DFT results

Al2ZnW in I4/mmm, #139 by r2SCAN+rVV10 -> unit cell volume (Z = 2) 115.9 Å³
PbMoO4 in I41/amd by PET-MAD-S 1.6 (machine-learned potential) -> unit cell volume 411.1 Å³, number of formula units Z 4, volume per atom 17.13 Å³
C10H9N3 in P-1, #2 by r2SCAN+D3(BJ) -> unit cell volume 428.4 Å³, number of atoms in the cell 44, volume per atom 9.737 Å³
Sr3BiO3Cl3 in Pnma by r²SCAN -> unit cell volume 896.8 Å³, number of atoms in the cell 40
Zn2HgCdSe4 in P-42m, #111 by LDA -> unit cell volume 197.2 Å³, number of formula units Z 1, volume per atom 24.65 Å³
MgPb2SeTe2 in I4mm, #107 by GGA-PBE -> unit cell volume (Z = 2) 369.2 Å³
Rb2PdF6 in P-3m1 by HSE -> unit cell volume 152.5 Å³, number of formula units Z 1
Pb2ScSbO6 in Fm-3m, #225 by LDA -> unit cell volume (Z = 4) 514.5 Å³, volume per atom 12.86 Å³
ZnCd3S2Te2 in R3m, #160 by HSE -> unit cell volume (hexagonal axes) 687.4 Å³, number of atoms in the cell 24
NiPd3Al4Pb4 in P-43m by GGA-PBEsol -> unit cell volume (12 atoms) 242.0 Å³
GaPt5 in C2/m, #12 by GGA-PBEsol -> unit cell volume 178.4 Å³, number of formula units Z 2
Fe2(C2O4)(HPO4)2·2H2O in P-1, #2 by r2SCAN+U+rVV10 -> unit cell volume 263.4 Å³, number of formula units Z 1
SnCu5Mg in P4/mmm, #123 by rVV10 -> unit cell volume (7 atoms) 108.9 Å³
Al2MnLa2SrO9 in I4/mmm, #139 by HSE -> unit cell volume 649.8 Å³, number of formula units Z 4
CuY2O2Cl3 in P3m1, #156 by r2SCAN+rVV10 -> unit cell volume 155.5 Å³, number of atoms in the cell 8
Cs in Fm-3m, #225 by revPBE -> unit cell volume (4 atoms) 518.8 Å³